MoB2S4 [P-6m2, #187] by r2SCAN+rVV10 → magnetic moment per formula unit 0.00 μB
NaNpO3 [Pnma, #62] by DFT-r2SCAN → magnetic moment per formula unit 2.0 μB
BaScO2F [P4/mmm, #123] by DFT-r2SCAN → magnetic moment per formula unit 0.00 μB
Ba2FeTaO6 [Fm-3m, #225] by DFT-PBEsol (remark: not the ground state) → magnetic moment per formula unit 4.97 μB
AgAuP3 [C2/m, #12] by r2SCAN+rVV10 → magnetic moment per formula unit 0.00 μB
SrNdAlGeO6 [P4/n, #85] by DFT-r2SCAN (remark: 4f moments left out) → magnetic moment per formula unit 0.00 μB
Ti6PtGe [Pm-3, #200] by DFT-PBEsol → magnetic moment per formula unit 0.00 μB
Ag3Sn3Ge2P6 [I-43m, #217] by r2SCAN+rVV10 → magnetic moment per formula unit 0.00 μB